crystal & symmetry & case & method & remark & result \\
\hline
Sc-Mg-Ir-Pt compound ScMgIrPt & P4mm & - & r2SCAN & - & Sc 3d contribution to N(E$_F$) in states per eV per Sc atom 0.21; Ir 5d contribution to N(E$_F$) in states per eV per Ir atom 0.15; Pt 5d contribution to N(E$_F$) in states per eV per Pt atom 0.087 \\
zirconium molybdenum silicide ZrMoSi & Pnma & - & r2SCAN & - & unscreened plasma frequency 2.96 eV; v$_F$,rms 3.61 ×10⁵ m/s; figure of merit ρ$_{0λ}$ 21.9 ×10⁻¹⁶ Ω m²; minimum unscreened plasma frequency 2.55 eV; highest plasma frequency ω$_p$ in any direction 3.28 eV; ρλ along the most favorable axis 18.3 ×10⁻¹⁶ Ω m² \\
Sr$_2$B$_2$O$_5$ & P2$_1$/c & hole-type charge carriers & r2SCAN + SOC & The holes are so heavy that they may hop rather than move in bands, which the calculation assumes & Seebeck coefficient α for a doping density of 1e+18/cm³ at room temperature 723 μV/K; Seebeck coefficient α for a doping density of 1e+19/cm³ at room temperature 524 μV/K; Seebeck coefficient α for a doping density of 1e+20/cm³ at room temperature 325 μV/K; Seebeck coefficient α for a doping density of 1e+21/cm³ at room temperature 118 μV/K \\
Nb5Ru10ZnB4 & P4/m & - & r2SCAN & - & B$_0$ 278 GPa \\
LaAu & - & (001) film, about 9 Å thick & PBEsol & - & WF 2.88 eV \\
Mg-Ti compound Mg$_5$Ti & Pmma & - & r2SCAN & - & magnetic moment per atom 0.00 μ_B/atom \\
sodium americium bromide Na$_3$AmBr$_6$ & R3 & - & r2SCAN+rVV10 & - & spin splitting between the valence band edges 1.05 eV; spin splitting between the conduction band edges 2.64 eV \\
Ba-Sr-Sn-Bi compound BaSrSn$_2$Bi & Imm2 & - & r2SCAN+rVV10 & - & 6s-projected electron count per Bi site in the occupied bands 1.8; mean energy of the filled bismuth 6s states measured from the Fermi level -10.60 eV; 6p-projected electron count per Bi site in the occupied bands 4.2; mean energy of the filled bismuth 6p states measured from the Fermi level -1.76 eV \\
holmium nickel boride Ho$_2$Ni$_3$B$_6$ & Cmmm & - & r2SCAN & - & Ho 5d contribution to N(E$_F$) in states per eV per Ho atom 0.42; Ni 3d contribution to N(E$_F$) in states per eV per Ni atom 0.49; B 2p contribution to N(E$_F$) in states per eV per B atom 0.17 \\
Ba$_2$Am(BO$_3$)$_2$ & C2/m & - & r2SCAN & - & magnetic moment per atom 0.64 μ_B/atom \\
Sc2MgFe & P4/mmm & - & r2SCAN & - & imaginary part of the interband dielectric function at 3 eV 9.5; imaginary part of the interband dielectric function at 5 eV 6.1 \\
NH$_4$CsF$_2$ & Pnma & vacant H site, crystallographic site 8d, x/a = 0.17, y/b = 0.55, z/c = 0.44 & r2SCAN with HSE06 band edges & - & unpaired electron count at charge +1 0.00; unpaired electron count at charge 0 1; unpaired electron count at charge -1 0.00 \\
aluminum rhodium oxide AlRhO$_3$ & C2/m & - & r2SCAN & - & degree of cancellation of the positive thermal expansivity contribution by negative-γ phonon modes at room temperature (r2SCAN meta-GGA) 7 %; fully quasi-harmonic mean linear thermal expansivity at room temperature computed with r2SCAN 3.2 ppm/°C \\
copper magnesium gallium sulfide CuMg$_2$GaS$_4$ & I-42m & - & HSE06 & - & calculated direct gap E$_g$^dir 2.96 eV; calculated band gap with SOC 2.95 eV \\
TlAcGeS$_4$ & P2$_1$/m & - & r2SCAN+rVV10 & - & principal component of the electric field gradient at the thallium site 5.26 ×10²¹ V/m²; EFG asymmetry (Tl) 0.38; principal component of the electric field gradient at the actinium site -16.1 ×10²¹ V/m²; EFG asymmetry (Ac) 0.95; principal component of the electric field gradient at the germanium site -3.36 ×10²¹ V/m²; EFG asymmetry (Ge) 0.81 \\
orthorhombic PtSi & Pnma & dilute B-on-Si substitution & r2SCAN & - & enthalpy of solution at saturation 0.90 eV; ΔV -5.7 Å³ per solute atom \\